DFT results

compound  symmetry  system  functional  least direct gap by G0W0 from HSE06 [eV]  excess of the least direct gap over the band gap by G0W0 from HSE06 [eV]
O3-sodium cobalt oxide  -  -  G0W0 from HSE06  4.43  0.14
BeZnGe2As4  I-42m  start: HSE06  G0W0 from HSE06  0.98  0.24